Computed values

1. RbAsBr₄ (No. 63): r²SCAN+rVV10 hole density of states mass 1.9 m_e, effective density of valence states at 300 K 6.6e+19 per cm³, distance to the next valence band 0.18 eV
2. InSn(BF4)F2 (C2): r²SCAN+rVV10 hole density of states mass 1.4 m_e, effective density of valence states at 300 K 4.3e+19 per cm³, distance to the next valence band 2.21 eV
3. CrS₆F₂ (No. 12): r²SCAN+rVV10 hole density of states mass 4.4 m_e, effective density of valence states at 300 K 2.3e+20 per cm³, distance to the next valence band of its spin 0.55 eV